Simulation summary

| crystal | symmetry | method | elastic stiffness constant C11 [GPa] | elastic stiffness constant C12 [GPa] | elastic stiffness constant C13 [GPa] | elastic stiffness constant C33 [GPa] | elastic stiffness constant C44 [GPa] | Poisson's ratio (Voigt–Reuss–Hill average) |
|---|---|---|---|---|---|---|---|---|
| MnFe₂PtNi₄ | #123 | DFT-PBEsol | 257.9 | 171.7 | 161.0 | 309.0 | 135.7 | 0.296 |